We ran PET-MAD-S 1.6 (machine-learned potential) on trigonal PbSiC2 [P3m1, trigonal] and found that its conventional cell volume is 170.4 Å³ and its number of formula units Z is 3.
When cubic Ta3Al [Pm-3n, cubic] is calculated with r2SCAN meta-GGA, the conventional cell volume (8 atoms) is 138.7 Å³ and the volume per atom is 17.34 Å³.
We ran DFT (PBEsol) on cubic Fe3Co4In [Im-3m, cubic] and found that its conventional cell volume (16 atoms) is 191.0 Å³.
We ran SevenNet-0 (machine-learned potential) on monoclinic TiSi2O6 [C2, monoclinic] and found that its conventional cell volume is 285.4 Å³, its number of atoms in the cell is 18 and its volume per atom is 15.85 Å³.
When monoclinic In2GaAlSbAs3 [Cm, monoclinic] is calculated with vdW-DF-C09, the conventional cell volume is 881.5 Å³ and the number of formula units Z is 4.
We ran PET-MAD-S 1.6 (machine-learned potential) on trigonal ZrSiC2 [P3m1, trigonal] and found that its conventional cell volume is 107.0 Å³ and its number of atoms in the cell is 8.
When Ni3(BO3)2 [Pnnm] is calculated with r2SCAN meta-GGA, the conventional cell volume is 198.7 Å³ and the number of atoms in the cell is 22.
When hexagonal BaAuSn [P63/mmc, hexagonal] is calculated with r2SCAN meta-GGA, the conventional cell volume (Z = 2) is 193.2 Å³ and the volume per atom is 32.20 Å³.
We ran r²SCAN+rVV10 on triclinic Cu2InAlSeS3 [P1, triclinic] and found that its conventional cell volume is 162.1 Å³, its number of formula units Z is 1 and its volume per atom is 20.26 Å³.
When cubic TaTe2 [Pa-3, cubic] is calculated with r2SCAN meta-GGA, the conventional cell volume (12 atoms) is 322.4 Å³.
When trigonal Mo2Ge [P-31m, trigonal] is calculated with PET-MAD-S 1.6 (machine-learned potential), the conventional cell volume is 168.8 Å³ and the number of atoms in the cell is 9.
We ran PET-OMat-S (machine-learned potential) on monoclinic Na2LiAs9 [C2/m, monoclinic] and found that its conventional cell volume (24 atoms) is 564.2 Å³ and its volume per atom is 23.51 Å³.
We ran r2SCAN meta-GGA on monoclinic NaLi3Rh2O6 [C2/m, monoclinic] and found that its conventional cell volume (24 atoms) is 228.2 Å³.
When monoclinic PtSn3O5 [P21/c, monoclinic] is calculated with r²SCAN+rVV10, the conventional cell volume is 956.2 Å³ and the number of atoms in the cell is 72.
We ran r²SCAN+rVV10 on triclinic BiRuO5 [P1, triclinic] and found that its conventional cell volume (Z = 2) is 220.5 Å³.
When tetragonal Be2BPN4 [I-4, tetragonal] is calculated with r2SCAN meta-GGA, the conventional cell volume is 115.5 Å³ and the number of formula units Z is 2.
We ran PET-OMat-S (machine-learned potential) on orthorhombic Co3IrAl2Ga2 [Pmmm, orthorhombic] and found that its conventional cell volume (8 atoms) is 99.44 Å³.
When cubic Nb3Ir [Pm-3n, cubic] is calculated with PET-OMAD-S (machine-learned potential), the conventional cell volume is 133.8 Å³ and the number of formula units Z is 2.
When CaOsS3 [Pm-3m] is calculated with BLYP, the conventional cell volume is 111.0 Å³ and the number of atoms in the cell is 5.
When orthorhombic Ba4V6MoO16 [Fmm2, orthorhombic] is calculated with PBE+U, the conventional cell volume (Z = 4) is 2208 Å³.
When monoclinic K3Pm2TbTe6 [C2/m, monoclinic] is calculated with r²SCAN+rVV10, the conventional cell volume (24 atoms) is 863.0 Å³.
We ran MACE-MPA-0+D3(BJ) (machine-learned potential) on hexagonal Mg4Nb2S9 [P63/m, hexagonal] and found that its conventional cell volume (30 atoms) is 608.1 Å³.
When monoclinic VMoNi4 [C2/m, monoclinic] is calculated with DFT (PBE), the conventional cell volume is 143.1 Å³ and the number of atoms in the cell is 12.
We ran r2SCAN meta-GGA on Ca12PdV7O32 [P1] and found that its conventional cell volume is 655.7 Å³ and its number of atoms in the cell is 52.
When orthorhombic Zr2WGe6 [C222, orthorhombic] is calculated with PET-OMat-S (machine-learned potential), the conventional cell volume is 311.5 Å³ and the number of formula units Z is 2.
We ran r²SCAN+rVV10 on In4SnTe7 [Pmn21] and found that its conventional cell volume is 905.0 Å³, its number of atoms in the cell is 24 and its volume per atom is 37.71 Å³.
We ran BEEF-vdW on tetragonal ordered IrGa0.2Al0.8 [P4/mmm, tetragonal] and found that its conventional cell volume is 139.0 Å³ and its number of atoms in the cell is 10.
We ran HISS on trigonal Pd9Mg2Cd [P-3m1, trigonal] and found that its conventional cell volume is 186.6 Å³ and its number of atoms in the cell is 12.
We ran r2SCAN meta-GGA on hexagonal Pd5Cu [P-6m2, hexagonal] and found that its conventional cell volume is 86.85 Å³ and its number of atoms in the cell is 6.
When monoclinic GePSe3 [P21/c, monoclinic] is calculated with PET-OMAD-S (machine-learned potential), the conventional cell volume is 468.7 Å³ and the number of atoms in the cell is 20.
We ran rVV10 on GaGeTe [C2/m] and found that its conventional cell volume (Z = 4) is 349.9 Å³.
When hexagonal ThCl3 [P63/m, hexagonal] is calculated with r2SCAN meta-GGA, the conventional cell volume is 215.6 Å³, the number of formula units Z is 2 and the volume per atom is 26.95 Å³.